DFT results

Compound & Symmetry & Case & Method & Remark & Result & measured \\
\hline
Ba$_2$Rh$_2$Zn & Immm & - & r2SCAN & - & absorption cross section per unit volume of a small sphere in water from 400 to 700 nm 16 μm²/μm³; absorption cross section per unit volume of a small sphere in water from 700 to 1350 nm 5.6 μm²/μm³ & - \\
Al$_2$F$_9$Mo & P$\bar{3}$m1 & - & r2SCAN+U and HSE06 & - & highest longitudinal-optic (LO) polar mode frequency 768 cm-1 & - \\
C$_3$H$_6$KNO$_5$ & P2$_1$/c & - & r2SCAN+rVV10 shifted to the HSE06 gap & - & direct absorption onset at α = 1 μm⁻¹ 6.19 eV; calculated E$_{onset}$ − E$_g$ 0.00 eV; direct absorption onset at α = 10 μm⁻¹ 6.38 eV; direct optical absorption coefficient α at λ = 589 nm 0.00 per μm; photovoltaic efficiency limit of a 0.5 μm film from direct optical transitions 0.0 % & - \\
Bi$_2$O$_4$Zn & P4$_2$/mbc & - & r2SCAN & - & energy above the ground-state hull 49 meV per atom; cohesive energy (E$_{coh}$) 3.82 eV per atom; D$_{calc}$ 8.03 g cm⁻³; ΔE$_f$ with SOC -1.230 eV per atom & - \\
B$_6$O$_{13}$Zn$_4$ & I$\bar{4}$3m & O-site vacancy (VO), Wyckoff position 24g (0.14, 0.14, 0.42), chemical potential limit giving the lowest defect formation energy & r2SCAN with HSE06 band edges & further charges may be stable & energy of defect formation with the Fermi level at the gap centre 0.76 eV & - \\
S$_2$Zr & R$\bar{3}$m & CB electrons & HSE06 + spin-orbit coupling & - & thermopower S with 1e+18 carriers/cm³ at 900 K -714 μV K⁻¹; thermopower S with 1e+19 carriers/cm³ at 900 K -516 μV K⁻¹; thermopower S with 1e+20 carriers/cm³ at 900 K -321 μV K⁻¹; thermopower S with 1e+21 carriers/cm³ at 900 K -145 μV K⁻¹ & - \\
PrErS3 & P21/m & (10-3) surface & r2SCAN & - & surface formation energy 0.69 J m-2 & - \\
La$_5$P$_2$Sn$_2$ & Cmce & - & r2SCAN+rVV10 & - & maximum ρλ over the transport axes 46.5 ×10⁻¹⁶ Ω m² & - \\
Cd$_2$NaO$_6$Pu & R3 & - & r2SCAN & - & energy above the ground-state hull 67 meV per atom; cohesive energy (E$_{coh}$) 4.21 eV per atom; D$_{calc}$ 7.10 g cm⁻³; ΔE$_f$ with SOC -1.928 eV per atom & - \\
S$_3$Zr & P2$_1$/m & uniaxial strain ∥ [100]: -1% & PET-OMat-S+D3(BJ) (machine-learned potential) & - & minimum optical phonon frequency ω$_{min}$ at the Γ point (imaginary modes negative) 72.45 cm-1 & - \\
Ga$_3$RuY$_3$ & C2/m & - & r2SCAN & - & absorption cross section per unit volume of a small sphere in water from 400 to 700 nm 20 μm²/μm³; absorption cross section per unit volume of a small sphere in water from 700 to 1350 nm 6.2 μm²/μm³ & - \\
GeHfV & P4/nmm & - & r2SCAN & - & stiffness matrix element C$_{11}$ 200 GPa; stiffness matrix element C$_{12}$ 148 GPa; stiffness matrix element C$_{13}$ 80.5 GPa; stiffness matrix element C$_{33}$ 312 GPa; stiffness matrix element C$_{44}$ 106 GPa; stiffness matrix element C$_{66}$ 159 GPa & - \\
MgO$_4$Se & Cmcm & absolute temperature 300 K & r2SCAN & - & frequency ω at which the normalized cumulative κ$_L$ of 100 nm grains reaches 50% 106 cm-1; frequency ω at which the normalized cumulative κ$_L$ of 100 nm grains reaches 90% 240 cm-1 & - \\
double perovskite CeIrO$_6$Sr$_2$ & - & - & PBEsol+U & without LO-TO splitting & top zone-centre optical mode 708 cm-1 & - \\
ILi$_2$O$_6$Sc & R3 & - & r2SCAN & - & calculated VBM–CBM gap 3.43 eV & - \\
Y3Cu4In7 & C2/m & - & r2SCAN & - & imaginary part of the interband dielectric function at 0.5 eV 61; imaginary part of the interband dielectric function at 0.75 eV 51; imaginary part of the interband dielectric function at 1 eV 45; imaginary part of the interband dielectric function at 1.25 eV 40; imaginary part of the interband dielectric function at 1.5 eV 31; imaginary part of the interband dielectric function at 2 eV 19 & - \\
InGaAs (87.5% In)/In$_{0.8125}$Ga$_{0.1875}$As$_{0.75}$P$_{0.25}$ heterojunction on a (001) GaSb substrate & - & - & HSE06 + spin-orbit coupling & - & conduction band lineup (In$_{0.8125}$Ga$_{0.1875}$As$_{0.75}$P$_{0.25}$ measured from In$_{0.875}$Ga$_{0.125}$As) 0.124 eV; valence band lineup (In$_{0.875}$Ga$_{0.125}$As measured from In$_{0.8125}$Ga$_{0.1875}$As$_{0.75}$P$_{0.25}$) 0.0337 eV; calculated bandgap of In$_{0.875}$Ga$_{0.125}$As 0.218 eV; calculated bandgap of In$_{0.8125}$Ga$_{0.1875}$As$_{0.75}$P$_{0.25}$ 0.376 eV & - \\
Al$_2$AsBP$_2$ & I$\bar{4}$m2 & - & HSE06 & - & calculated maximum gap around the Fermi energy 1.471 eV; calculated HOMO-LUMO gap 1.471 eV & - \\
AlHf$_2$Rh$_3$ & P$\bar{3}$m1 & - & r2SCAN & - & bare Drude plasma energy 2.69 eV; minimum unscreened plasma energy over polarizations 2.51 eV; ħω of the lowest plasmon 15.82 eV; solar-weighted absorptance of an optically thick sample 47 %; T$_{vis}$ of a 10 nm film 36 %; energy width ΔE of the hyperbolic window 0.00 eV & - \\
hexagonal close-packed Zn & - & - & r2SCAN & - & shear modulus 45 GPa; Young's modulus 113 GPa & shear modulus 42 GPa (polycrystal, 293 K), Young's modulus 94 GPa (hcp) \\
B$_4$TaZr & P6/mmm & - & r2SCAN & - & imaginary part of the interband dielectric function at 0.5 eV 28; imaginary part of the interband dielectric function at 0.75 eV 35; imaginary part of the interband dielectric function at 1 eV 27; imaginary part of the interband dielectric function at 1.25 eV 20; imaginary part of the interband dielectric function at 1.5 eV 18; imaginary part of the interband dielectric function at 2 eV 15 & - \\
Ti5SiSb2 & I4/mcm & - & r2SCAN & - & Re(ε) at 633 nm 1.9; imaginary part of the dielectric constant at a wavelength of 633 nm 14 & - \\
NiPt$_5$Sc$_4$ & C2/m & - & r2SCAN & - & imaginary part of the interband dielectric function at 0.5 eV 76; imaginary part of the interband dielectric function at 0.75 eV 47; imaginary part of the interband dielectric function at 1 eV 35; imaginary part of the interband dielectric function at 1.25 eV 28; imaginary part of the interband dielectric function at 1.5 eV 23; imaginary part of the interband dielectric function at 2 eV 19 & - \\
RbDyS2 & R-3m & - & r2SCAN+rVV10 & - & specific isochoric heat capacity c$_v$ at T = 298 K 0.301 J g⁻¹ K⁻¹ & - \\
Ge$_2$HgMgP$_4$ & I$\bar{4}$ & - & HSE06 & - & calculated smallest valence-to-conduction band separation at the same k-point 1.77 eV; calculated E$_g$^SOC 1.75 eV & - \\
CoO$_6$Sr$_2$Y & I4/mmm & - & r2SCAN+U & - & ⟨q$_{Bader}$⟩(Sr) 1.63 e; ⟨q$_{Bader}$⟩(Y) 2.15 e; ⟨q$_{Bader}$⟩(Co) 1.85 e; ⟨q$_{Bader}$⟩(O) -1.21 e & - \\
Ir$_3$LaSi$_2$ & Imma & - & r2SCAN & - & stiffness matrix element C$_{44}$ 135 GPa; stiffness matrix element C$_{55}$ 90.0 GPa; stiffness matrix element C$_{66}$ 86.0 GPa & - \\
Pt5Cu & Cmmm & - & r2SCAN & - & d$_{NN}$(Pt–Cu) 2.70 Å; nearest-neighbour Pt–Pt distance 2.70 Å & - \\
CaCl$_2$I$_2$Rb$_2$ & I4/mmm & (001) plane strained biaxially by +2% & PBEsol & - & minimum optical phonon frequency ω$_{min}$ at the Γ point (imaginary modes negative) 29.87 cm-1; direction-averaged optical dielectric constant 2.979; mean long-wavelength refractive index 1.726; signed birefringence (n$_ε$ − n$_ω$) 0.045 & - \\
Sn$_3$SrTe$_4$ & P4/mmm & CB electrons & HSE06 + spin-orbit coupling & - & maximum PF/τ at 300 K 15 ×10¹⁰ W/(m K² s) & - \\
Al$_3$C$_2$NTi$_6$ & Cm & (010) plane strained biaxially by +1.2% & MACE-MPA-0 (machine-learned potential) & - & minimum optical phonon frequency ω$_{min}$ at the Γ point (imaginary modes negative) 152.8 cm-1 & - \\
MnP5O15 & P21/m & - & r2SCAN+U+rVV10 & - & energy above the ground-state hull 107 meV per atom; D$_{calc}$ 2.67 g cm⁻³ & - \\